Formula, Space group, Case, Method, Remark, Result
orthorhombic Fe1 Mn1 Pt2, Pmmm, -, DFT (r2SCAN), not the ground state, lowest optical phonon at the zone centre (negative if imaginary) 94.67 cm⁻¹
rhombohedral I6 In2 K1 Pu1, R3, -, r²SCAN+rVV10, -, energy above hull 61 meV/atom; cohesive energy 2.93 eV/atom; density 4.66 g/cm³; formation energy with spin-orbit coupling -1.039 eV/atom
La2RhIr, Amm2, -, DFT (r2SCAN), -, interband ε2 (3 eV) 18; interband ε2 (5 eV) 8.8
orthorhombic Br3 Ca2 Cl4 Cs3, Immm, -, hybrid DFT (HSE06), -, calculated least direct gap 6.10 eV; calculated band gap with spin-orbit coupling 5.84 eV
trigonal Ca2 In2 S5, P-3m1, -, G₀W₀@r²SCAN (with r²SCAN's spin-orbit coupling added), -, calculated least direct gap by G0W0 with spin-orbit coupling 2.19 eV; calculated excess of the least direct gap over the band gap by G0W0 with spin-orbit coupling 0.00 eV
rhombohedral ordered CdTe0.5Se0.5, R3m, -, r²SCAN+rVV10, -, energy of formation -0.6 eV/atom
Cu3VO5, P2/m, -, r²SCAN+U, -, energy of formation -1.4 eV/atom
orthorhombic B1 S3 Sc4, Cmmm, -, DFT (r2SCAN), -, permittivity at 633 nm (ε1) 2.4; permittivity at 633 nm (ε2) 9.0
BiGaF6, R-3, -, DFT (r2SCAN), -, shear modulus 20.7 GPa; Young's modulus 46.2 GPa; Poisson ratio 0.12; density 5.61 g/cm³; hydrostatic bulk modulus 16.8 GPa; universal anisotropy index 6.3
hexagonal Ga3 Ni2 Ru1 Zr3, P-62m, -, DFT (r2SCAN), -, unscreened plasma energy of free electrons 2.46 eV; least unscreened plasma energy over polarisations 1.67 eV; lowest plasmon 16.98 eV; sunlight absorbed by an opaque piece 49 %; daylight through a 10 nm film 19 %; width of hyperbolic range 0.00 eV
tetragonal Au1 Bi4 Rh1, P4/mmm, -, r²SCAN+rVV10, -, unscreened plasma energy of free electrons 5.31 eV; least unscreened plasma energy over polarisations 5.25 eV; lowest plasmon 13.87 eV; plasmonic quality −ε1/ε2 at 633 nm 0.19; sunlight absorbed by an opaque piece 35 %; daylight through a 10 nm film 20 %
monoclinic Ge1 Si1 Te3, C2, (001) facet, DFT (r2SCAN), -, surface ionization energy 5.3 eV